Computed values

| Crystal | Functional | Remark | Metal work function after separation from the dielectric [eV] | Work of adhesion W_ad for rigid separation [J m⁻²] |
|---|---|---|---|---|
| Fe3Mg on amorphous Al2O3 | r2SCAN | a learned potential made the glass | 3.403 | 1.950 |